Calculated properties

Hf2MoCr3 in R-3m, rhombohedral | DFT (r2SCAN) | volume scaling exponent of the magnetic moment 9.59 | inverse volume compressibility 101 GPa
V3O5 in P-1, triclinic | r2SCAN+U | volume scaling exponent of the magnetic moment 0.22 | inverse volume compressibility 211 GPa; vs observed: V3O5 (phase not stated): bulk modulus = 269 GPa (single crystal, isothermal, linear P-V fit to 5.5 GPa, static compression)
Ba5Ga2N4 in Cmce, orthorhombic | r2SCAN+rVV10 | volume scaling exponent of the magnetic moment 0.52 | inverse volume compressibility 42.8 GPa
Zr5PtGa2 in I4/mcm | DFT (r2SCAN) | volume scaling exponent of the magnetic moment 2.24 | inverse volume compressibility 123 GPa
Sc3ZrZn8 in P3m1 | DFT (r2SCAN) | volume scaling exponent of the magnetic moment 0.82 | inverse volume compressibility 95.1 GPa
ordered Hf0.25Zr0.75Zn2 in P3m1, trigonal | DFT (r2SCAN) | volume scaling exponent of the magnetic moment 0.41 | inverse volume compressibility 115 GPa
EuZn in Pm-3m, cubic | DFT (r2SCAN) | volume scaling exponent of the magnetic moment 0.05 | inverse volume compressibility 37.1 GPa
Sc3MnGa3Ge2 in P-62m | DFT (r2SCAN) | volume scaling exponent of the magnetic moment 1.05 | inverse volume compressibility 94.1 GPa
Sc2MgCo2 in Immm, orthorhombic | DFT (r2SCAN) | volume scaling exponent of the magnetic moment 3.06 | inverse volume compressibility 82.4 GPa
ZrMoCr in Imma, orthorhombic | DFT (r2SCAN) | volume scaling exponent of the magnetic moment 2.59 | inverse volume compressibility 146 GPa
Mn13Si3 in P4mm, tetragonal | DFT (r2SCAN) | volume scaling exponent of the magnetic moment 1.45 | inverse volume compressibility 94.6 GPa
Ca2CoPt3Ge4 in P-4m2, tetragonal | DFT (r2SCAN) | volume scaling exponent of the magnetic moment 1.88 | inverse volume compressibility 111 GPa
Hf2FeNi9 in P4/mmm, tetragonal | DFT (r2SCAN) | volume scaling exponent of the magnetic moment 0.55 | inverse volume compressibility 201 GPa
IrWO6 in P21/c, monoclinic | DFT (r2SCAN) | volume scaling exponent of the magnetic moment -1.27 | inverse volume compressibility 38.8 GPa
Ti3Te2Se2 in C2/m | DFT (r2SCAN) | volume scaling exponent of the magnetic moment 1.94 | inverse volume compressibility 52.2 GPa
Hf2TiInC in P4/mmm, tetragonal | DFT (r2SCAN) | volume scaling exponent of the magnetic moment 2.82 | inverse volume compressibility 150 GPa